{"compound": "BaMgBiF", "space_group": "P4/nmm", "system": "biaxially strained by +2% in the (001) plane, cell otherwise fixed", "method": "r2SCAN+D3(BJ)", "remark": "without LO-TO splitting", "highest phonon wavenumber at q = 0 (without LO–TO splitting) [cm⁻¹]": 264}
{"compound": "MgZr3NiIr2Al2", "space_group": "Amm2", "method": "r²SCAN", "ρλ along the worst axis [×10⁻¹⁶ Ω m²]": 37.5}
{"compound": "K2Li2ThS4", "space_group": "C2/m", "method": "r²SCAN", "energy above the hull (EAH) [meV/atom]": 20, "cohesive energy [eV atom⁻¹]": 4.32, "ρ [g cm⁻³]": 3.43, "formation enthalpy with spin-orbit coupling [eV atom⁻¹]": -1.810}
{"compound": "SrCaPd5Ge2", "space_group": "P4/mmm", "method": "r²SCAN", "formation energy from the elements [eV atom⁻¹]": -0.65}
{"compound": "Cs2LaLuS4", "space_group": "P-3m1", "method": "HSE12", "computed E_g (direct) [eV]": 3.853}
{"compound": "LuCuAs2", "space_group": "P4/nmm", "method": "r²SCAN", "magnitude of the Cu quadrupole coupling constant [MHz]": 5.58, "highest Cu NQR frequency [MHz]": 2.79}
{"compound": "ZrNi2Si2", "space_group": "I4/mmm", "system": "neutral Ni vacancy (V(Ni)), Ni-rich limit", "method": "r²SCAN", "formation energy before geometry optimization [eV]": 1.68, "change in total magnetic moment [μ_B]": 0.0}
{"compound": "tetragonal SnF4(001)/PbFCl-type LaSF(001)", "method": "r2SCAN+rVV10", "work of separation W_sep [J/m2]": 0.619, "closest atomic contact across the interface [angstrom]": 2.54, "interfacial dipole [eV]": 0.265}
{"compound": "LiCa2CuO4", "space_group": "P4/mmm", "method": "N12", "formation energy from the elements [eV atom⁻¹]": -1.93}
{"compound": "CsRbSbF5", "space_group": "Amm2", "system": "-0.8% equibiaxial strain in (100)", "method": "DSH", "computed energy band gap [eV]": 8.57}
{"compound": "Chevrel-phase SmMo6Se8", "method": "r²SCAN", "ħω_p (intraband, unscreened) [eV]": 1.23, "minimum unscreened plasma energy over polarizations [eV]": 0.83, "lowest bulk plasmon energy [eV]": 20.52, "solar absorptance α_s (opaque) [%]": 60, "daylight transmittance of a 10 nm film [%]": 29, "width of the photon-energy range with hyperbolic dispersion [eV]": 0.00}
{"compound": "Ba3STe2", "space_group": "P-3m1", "method": "GGA-PBEsol", "mean atomic volume [Å^3/atom]": 38.4}
{"compound": "Ag2CdSiTe2Se2", "space_group": "C2", "method": "DD-RSH-CAM with spin-orbit coupling", "computed DD-RSH-CAM minimum direct gap minus fundamental gap [eV]": 0.00}
{"compound": "K3CrF6", "space_group": "Fm-3m", "method": "r2SCAN+U", "hydrostatic pressure coefficient of the energy gap [meV/GPa]": 33.8, "computed slope of E_g versus the natural logarithm of volume [eV]": -1.48, "computed slope of the minimum direct gap vs. ln(V/V_0) [eV]": -1.48, "volume dependence of the magnetic moment, ∂ln m/∂ln V": 0.03, "bulk modulus (K) [GPa]": 43.9}
{"compound": "CsHgF5", "space_group": "Imma", "method": "r²SCAN", "magnetic moment on the mercury atom [μ_B]": 0.05}
{"compound": "C-for-Ge/Si substitution at the PtSi(110)/Si0.5Ge0.5(111) heterointerface", "system": "1.25·10¹⁴ at./cm²", "method": "HSE", "remark": "another sort of site lies lower; an idealized interface; the same calculation in r2SCAN failed its lab check", "E(Ge site, bulk Si0.5Ge0.5) − E(main interface site) [eV]": 1.38, "ΔE vs. main interface site (Ge site, 3rd atomic layer of Si0.5Ge0.5) [eV]": 0.93, "impurity energy on the Si sublattice in the first atomic plane of PtSi, referenced to the principal interfacial site [eV]": 0.00, "E(Si site, bulk PtSi) − E(main interface site) [eV]": 4.15}